DFT results

PBEsol run on InVO4 (I4_1/amd), in the LuVO4 lattice finished: static dielectric constant κ = 17.5